{"compound": "V₂TaNbO₈", "space_group": "C2/m", "method": "r²SCAN", "remark": "another spin order may be lower", "magnetic moment [μB/formula unit]": 3.89}
{"compound": "Fr₂TeAt₆", "space_group": "Fm3̄m", "method": "r2SCAN+rVV10", "total magnetic moment per formula unit [μB]": 0.00}
{"compound": "Bi₂MoO₅", "space_group": "C2/m", "method": "r2SCAN+rVV10", "magnetic moment [μB/formula unit]": 0.00}
{"compound": "NaV₂O₅", "space_group": "Cmcm", "method": "r2SCAN+U", "net magnetic moment [μB/formula unit]": 0.00}
{"compound": "HfPt₃", "space_group": "P6₃/mmc", "method": "r²SCAN", "magnetic moment [μB/formula unit]": 0.00}
{"compound": "Rb₂PaPu₂S₆", "space_group": "C2/m", "method": "r2SCAN+rVV10", "total magnetic moment per formula unit [μ_B]": 0.00}
{"compound": "FeVN₂", "space_group": "P6₃/mmc", "method": "r²SCAN", "net magnetic moment [μB per formula unit]": 2.78}
{"compound": "SmPtGe", "space_group": "Pnma", "method": "PBE", "remark": "4f moments left out", "magnetic moment [μB per formula unit]": 0.00}
{"compound": "LaMn₃O₄", "space_group": "Pm3̄n", "method": "HSE06", "remark": "another spin order may be lower", "net magnetic moment [μB/formula unit]": 14.0}
{"compound": "Sn₂₅Sb₂S₅₁", "space_group": "P3", "method": "HSE06+D3", "magnetic moment [μB per formula unit]": 0.00}
{"compound": "K2Sr14Ge3Te9", "space_group": "P2", "method": "r2SCAN+rVV10", "magnetic moment [μB/formula unit]": 0.00}
{"compound": "Dy₃Pd₂Hg₃", "space_group": "P6̄2m", "method": "r²SCAN", "remark": "4f moments left out", "total magnetic moment per formula unit [μB]": 0.00}
{"compound": "LiFeC₂O₆", "space_group": "R32", "method": "PBEsol", "remark": "another spin order may be lower", "net magnetic moment [μB per formula unit]": 5.0}
{"compound": "Gd₂RuO₅", "space_group": "Pnma", "method": "r²SCAN", "remark": "the magnetic order is undecided", "total magnetic moment [μB/formula unit]": 0.00}
{"compound": "KTe2O6", "space_group": "C2/m", "method": "r²SCAN", "total magnetic moment [μB/formula unit]": 0.00}
{"compound": "FeO", "space_group": "Immm", "method": "r2SCAN+U", "remark": "the magnetic order is undecided", "total spin moment [μB per formula unit]": 0.00}
{"compound": "In₅F₁₂", "space_group": "Im3̄", "method": "r2SCAN+rVV10", "total magnetic moment [μB/formula unit]": 0.00}
{"compound": "TiOsIrGa", "space_group": "F-43m", "method": "r²SCAN", "magnetic moment [μB/formula unit]": 0.00}
{"compound": "Si₃₉C₄₁", "space_group": "C2", "method": "r²SCAN", "total magnetic moment per formula unit [μ_B]": 0.00}
{"compound": "ZrTa₂ReOs₂", "space_group": "P4/mmm", "method": "r²SCAN", "total magnetic moment per formula unit [μ_B]": 0.00}
{"compound": "PaCBr", "space_group": "P4/nmm", "method": "r2SCAN+D4", "net magnetic moment [μB/formula unit]": 0.00}
{"compound": "NbNi₂As₃", "space_group": "Pmc2₁", "method": "r2SCAN+rVV10", "magnetic moment [μB per formula unit]": 0.00}
{"compound": "PbTe3", "space_group": "I4/mcm", "method": "r2SCAN+rVV10", "magnetic moment [μB/formula unit]": 0.00}
{"compound": "Li₂Cu₁₂Ni₂Te₁₅", "space_group": "Pm", "method": "PBEsol", "total magnetic moment per formula unit [μB]": 0.00}
{"compound": "Li₂Ba₅W₂TeO₁₅", "space_group": "P6₃mc", "method": "r2SCAN+U", "total spin moment [μB/formula unit]": 0.00}
{"compound": "YVSe₄", "space_group": "P6̄m2", "method": "PBE+D3(BJ)", "remark": "another spin order may be lower", "net magnetic moment [μB per formula unit]": 1.01}
{"compound": "Sr₂Ti₂O₅", "space_group": "C2/m", "method": "r2SCAN+U", "net moment per formula unit [μB]": 0.00}
{"compound": "NiGaF₇", "space_group": "Pmma", "method": "r2SCAN+rVV10", "total spin moment [μB per formula unit]": 0.00}
{"compound": "ε-Ti2N", "space_group": "P42/mnm", "method": "PBEsol", "net magnetic moment [μB per formula unit]": 0.00}
{"compound": "Ag₂CoAl₃", "space_group": "P4/mmm", "method": "r2SCAN+rVV10", "remark": "another spin order may be lower", "magnetic moment [μB per formula unit]": 0.81}
{"compound": "1T-VTe2", "space_group": "P-3m1", "method": "vdW-DF-C09", "remark": "other calculations of this phase find no net moment", "magnetic moment [μB/formula unit]": 1.02}
{"compound": "Zr₇B₃", "space_group": "Cmcm", "method": "r²SCAN", "remark": "the magnetic order is undecided", "magnetic moment [μB/formula unit]": 0.5}